First-principles data

compound  symmetry  functional  remark  magnetic moment per formula unit [μB]
Os<sub>4</sub>Pt<sub>5</sub>Pb intermetallic  Cmmm  PBE  -  0.00
Zr2PbN  P63/mmc  r²SCAN  -  0.00
LiBeH<sub>3</sub> (lithium beryllium hydride)  R-3c  r²SCAN  -  0.00
Cd<sub>3</sub>BeTe<sub>4</sub> (cadmium beryllium telluride)  P-4m2  r²SCAN  -  0.00
Na3Ac3US8  No. 166  r²SCAN+rVV10  -  2.00
FePdB<sub>2</sub> (iron palladium boride)  Amm2  r²SCAN  another spin order may be lower  1.82
ThSi2-type YSi<sub>2</sub>  I4<sub>1</sub>/amd  r²SCAN+rVV10  -  0.00
Au<sub>2</sub>In<sub>4</sub>GaAl intermetallic  Amm2  r²SCAN  -  0.00
FeNbTe<sub>3</sub> (iron niobium telluride)  P2<sub>1</sub>/m  r²SCAN  -  0.00
Sr2CoMoO6  No. 225  r²SCAN+U  -  0.00
Mg<sub>2</sub>Sn<sub>2</sub>Sb<sub>3</sub>P  C2  r²SCAN+rVV10  -  0.00
Zr<sub>2</sub>Mn<sub>3</sub>Ni<sub>4</sub> intermetallic  C2/m  r²SCAN  -  0.00
SnAs2  Pbam  r²SCAN+rVV10  -  0.00
LaSbFe<sub>2</sub>O<sub>6</sub>  R32  PBE  another spin order may be lower  6.37
K<sub>2</sub>HgSe (potassium mercury selenide)  Fm-3m  r²SCAN+rVV10  -  0.00
LiMgTl<sub>2</sub> intermetallic  R-3m  r²SCAN  -  0.00
trirutile-type NiTa<sub>2</sub>O<sub>6</sub>  -  vdW-DF-cx  in its own antiferromagnetic order  0.00
K<sub>2</sub>FeNiCl<sub>6</sub> (potassium iron nickel chloride)  C2  HSE06  another spin order may be lower  6.0
Mn3FeP4  Pm  PBE  other calculations of this phase find no net moment  4.56
cubic TlCdF<sub>3</sub>  -  r²SCAN  -  0.00
Sr<sub>2</sub>CoB<sub>2</sub>O<sub>6</sub>  C2/m  TPSS  other calculations of this phase find no net moment  3.01
Cd<sub>4</sub>Ta<sub>3</sub>SbO<sub>14</sub>  R-3m  r²SCAN  -  0.00
CaZrSb<sub>2</sub> (calcium zirconium antimonide)  R-3m  r²SCAN  -  0.00
Hf<sub>2</sub>Pt<sub>6</sub>B (hafnium platinum boride)  Fm-3m  r²SCAN  -  0.00
BaHfF6  Fm-3m  r²SCAN  -  0.00
Sr<sub>3</sub>Co<sub>3</sub>O<sub>8</sub> (strontium cobalt oxide)  P-3  r²SCAN  -  7.0
FePtPd  Imm2  LAK  -  3.86
MoReS<sub>3</sub>Se  P3m1  TPSS  another spin order may be lower  0.58
LuTiNi2H6  Amm2  r²SCAN  -  0.00
MnAu  Pm-3m  LDA  -  0.00
Mg<sub>3</sub>Ge<sub>2</sub>H<sub>6</sub>Cl<sub>8</sub>  P-3  r²SCAN+rVV10  -  0.00
Ca2CuO3  Immm  r²SCAN+rVV10  in its own antiferromagnetic order  0.00